Computed values

Rh4Ge3Sb (Pm, #6) by r²SCAN → E above hull 22 meV atom⁻¹, cohesive energy of the solid 5.04 eV atom⁻¹, D(EF) 0.30 per eV per atom, γ_band 5.76 mJ/(mol K²), calculated density 9.70 g/cm³, E_form (SOC) -0.545 eV atom⁻¹
ordered Ba0.75Sr0.25Au (Im-3m, #229) by r²SCAN → E above hull 39 meV atom⁻¹, cohesive energy of the solid 3.46 eV atom⁻¹, D(EF) 0.76 per eV per atom, γ_band 3.56 mJ/(mol K²), calculated density 8.69 g/cm³, E_form (SOC) -0.742 eV atom⁻¹